DFT results

1. ZnHf2As in P21/m: DFT-r2SCAN cell volume V (8 atoms) 142.8 Å³
2. Sc8Te7Se5 in P1: DFT-r2SCAN cell volume V 557.5 Å³, number of formula units Z 1
3. Ca2Ag7In12 in P-6: DFT-r2SCAN cell volume V (21 atoms) 488.9 Å³, volume per atom 23.28 Å³
4. CrGdB4 in Pbam: DFT-r2SCAN cell volume V 240.2 Å³, number of atoms in the cell 24